DFT results

- Cr2MoCo5 in No. 65: LDA (remark: doubtful: it includes the strain energy of another functional's geometry) ΔEf 0.10 eV per atom
- Ga4SnSb2Se in No. 121, mobile holes (h⁺): r2SCAN+SOC (remark: The undoped crystal's own electrons and holes change the coefficient by 10 μV/K or more up to 10¹⁹ per cm³ at 600 K and up to 10¹⁹ at 900 K, and the second set's often at heavier doping and lower temperature too. Those values, of which some even have their sign reversed, hang on the gap, and on giving electrons and holes the same relaxation time. r2SCAN usually makes a gap too narrow. HSE06 gives these bands a gap of 0.59 eV) maximum power factor per unit relaxation time (PF/τ) for Seebeck magnitudes ≥ 100 μV/K at 300 K 5.0 ×10¹⁰ W/(m K² s), maximum power factor per unit relaxation time (PF/τ) for Seebeck magnitudes ≥ 100 μV/K at 600 K 23 ×10¹⁰ W/(m K² s)
- Sc3ZrPt4 in No. 139: r²SCAN dip position in the reflection spectrum 450 nm, R_min at the reflectivity dip 15 %
- cubic Fe(111)/hexagonal Ti2AlC(0001) interface: r2SCAN+rVV10 minimum distance across the interface d_min 2.39 angstrom
- Ti3Ga7 in No. 12: r²SCAN optical dielectric constant (real part, 633 nm) 4.0, imaginary part of the dielectric function at 633 nm 25
- orthorhombic Nb2B3(010)/monoclinic Ta2O5(111) interface: r2SCAN+rVV10 minimum distance across the interface d_min 1.94 angstrom, dipole-induced potential shift at the interface -0.227 eV
- Ba4Hf3TiO12 in No. 38, temperature: 600 K: r²SCAN 3rd-order/2nd-order force ratio in percent for thermal displacements with classical statistics 20, percentage of the inverse lifetime of heat-carrying phonons due to four-phonon collisions 17
- KTaO3/KSbO3 on SrTiO3(001): a dielectric-dependent hybrid+SOC band offset VBM(KTaO3) − VBM(KSbO3) 0.160 eV, calculated energy gap of KTaO3 3.854 eV, calculated energy gap of KSbO3 1.436 eV
- SiO2(101) [P4_12_12]/hexagonal perovskite Ba5Nb4O15(0001) interface: r2SCAN+rVV10 work of interfacial separation 0.390 J/m2, minimum distance across the interface d_min 2.51 angstrom, dipole-induced potential shift at the interface 2.00 eV
- Si0.75Ge0.25 on (001) Si with Bi substitution for either Ge or Si at the interface, 2D concentration of 1.69×10¹⁴ atoms per cm²: r²SCAN (remark: the alloy is an ordered stand-in) substitutional impurity energy on the germanium site in the second atomic plane of Si0.75Ge0.25, referenced to the principal interface site 0.00 eV, ΔE (substituting for Si in bulk Si0.75Ge0.25, relative to the main interface site) 0.03 eV, ΔE (substituting for Ge in bulk Si0.75Ge0.25, relative to the main interface site) 0.00 eV
- KRb3Li4Te4 in No. 107, -1.5% isotropic strain within the (001) plane: GGA-PBEsol volume 30.3 Å3/atom
- ScCu2GaO4 in No. 164, pressure: 12 GPa: PET-OMat-S+D3(BJ) (machine-learned potential) volume 11.1 Å3/atom
- NaTbSi2O6 in No. 14: HSE06 (remark: 4f levels left out) calculated smallest direct gap 6.53 eV
- Cs2LiTlBr5 in No. 36: r2SCAN+rVV10 electronic DOS at the Fermi energy 0.090 per eV per atom
- ordered W0.25Mo0.75S2 in No. 187: r2SCAN+rVV10 G 40.4 GPa, Young modulus 98.6 GPa, ν 0.22, ρ 5.57 g/cc, bulk modulus under hydrostatic loading 40.5 GPa, universal anisotropy index (5G_V/GR + KV/KR − 6) 5.7
- La2ON in No. 166: r²SCAN O quadrupolar coupling constant CQ (absolute value) 0.157 MHz, highest zero-field quadrupole resonance frequency of the O nuclei 0.047 MHz, N-site Vzz 0.20 ×10²¹ V/m², N-site field-gradient asymmetry parameter 0.00, N quadrupolar coupling constant CQ (absolute value) 0.097 MHz, highest zero-field quadrupole resonance frequency of the N nuclei 0.073 MHz
- chalcopyrite BeSnAs2 in No. 122, V_Be: r2SCAN with HSE06 band edges (2+/+) level relative to the valence band maximum 0.02 eV, (2+/+) level's depth below the conduction band minimum 1.31 eV, (+/0) level relative to the valence band maximum 0.09 eV, (+/0) level's depth below the conduction band minimum 1.25 eV, (0/-) level relative to the valence band maximum 0.32 eV, (0/-) level's depth below the conduction band minimum 1.02 eV
- scheelite-type BaMoO4 in I41/a, electrons: r2SCAN+SOC thermoelectric power at 900 K and a carrier density of 1e+18 cm⁻³ -842 μV K⁻¹, thermoelectric power at 900 K and a carrier density of 1e+19 cm⁻³ -644 μV K⁻¹, thermoelectric power at 900 K and a carrier density of 1e+20 cm⁻³ -446 μV K⁻¹, thermoelectric power at 900 K and a carrier density of 1e+21 cm⁻³ -249 μV K⁻¹
- La3NiRh8 in No. 166: r²SCAN Rh 4d electron count per atom (filled states) 8.2, occupied Rh 4d band centre relative to EF -2.41 eV
- Na2MnTe2 in Ibam: r2SCAN+rVV10 root-mean-square displacement of Na along one axis at 298 K 0.177 angstrom, root-mean-square displacement of Mn along one axis at 298 K 0.132 angstrom, root-mean-square displacement of Te along one axis at 298 K 0.142 angstrom
- Ca5Ta4O15 in P-3m1: HSE06 calculated bandgap energy 4.54 eV
- Cu3SnSe3S in Cm: r²SCAN C46 0.0 GPa
- AgSn in No. 194: r²SCAN plasma energy 7.72 eV, vF,rms 12.2 ×10⁵ m/s, bulk resistivity × electron mean free path 10.2 ×10⁻¹⁶ Ω m², minimum plasma energy ħω_p 7.00 eV, ħω_p (max) 8.05 eV, resistivity scaling figure of merit ρλ for the best axis 9.49 ×10⁻¹⁶ Ω m²
- Y2Cu4GaAl3 in No. 115, Ge_Ga, sublattice concentration 1/4: BEEF-vdW DOS within ~0.4 eV of EF 0.483 states/eV per atom
- Ti4MnCu3 in P4/mmm: r²SCAN (remark: metallic, and in good metals electrons carry most of the heat) Pugh's ductility index (B/G) 2.89, longitudinal sound velocity 5.79 km/s, vt 2.82 km/s, average sound velocity 3.17 km/s, θ_Debye 391 K, κ_min 1.1 W/(m·K)
- Sm3BeCrS7 in No. 173, temperature: 600 K: r²SCAN κph 1.3 W/(m·K), isotope-pure lattice thermal conductivity (LTC) 1.3 W/(m·K), phonon thermal conductivity κph in grains of size 100 nm 1.1 W/(m·K), thermal diffusivity due to phonons 0.69 mm²/s, constant-volume volumetric heat capacity ρc_v 1.93 MJ/(m³ K), heat-capacity-weighted mean anharmonic linewidth relative to frequency (%) 3.6
- Zr6NiSi2 in No. 189: r²SCAN C11 215 GPa, C12 79.5 GPa, C13 94.9 GPa, C33 174 GPa, C44 69.1 GPa
- Bi2SiTeO8 in No. 2: r2SCAN+rVV10 ρ 8.41 g/cc, E_hull (compound itself excluded from the hull) 82 meV/atom, cohesion energy 4.63 eV per atom
- Ca4AuN2 in No. 63: r²SCAN volume 20.2 Å3/atom
- MgHg2Pb2S5 in No. 44: LDA+U calculated direct gap Eg,dir 0.830 eV
- ordered TiGe0.5Si0.5 (100) surface in No. 11, Ti termination above Ge: r²SCAN surface energy σ 1.64 J/m2
- Sr2Ge3O8 in No. 12, C_O, site multiplicity 4, Wyckoff letter i, coordinates 0.09, 0, 0.4: r2SCAN with HSE06 band edges number of unpaired electrons (q = +4) 0.00, number of unpaired electrons (q = +2) 0.00, number of unpaired electrons (q = +1) 1, number of unpaired electrons (q = 0) 0.00, number of unpaired electrons (q = -1) 1, number of unpaired electrons (q = -2) 0.00